Computed values

r2SCAN with HSE06's shift run on amorphous GeAsSbTe (atomic ratio Ge:As:Sb:Te = 15:30:13:42) (remark: a learned potential made the glass; this method failed a lab check: Tauc gap, between like materials) finished: calculated Tauc-plot optical bandgap = 0.543 eV